DFT results

With r2SCAN+rVV10, we obtain for HfSSe on WSTe (remark: unreliable, as it has next to no gap) an interface binding energy of 16.4 meV/Å², an interface spacing of 3.73 Å and an interface dipole Δ of 0.400 eV.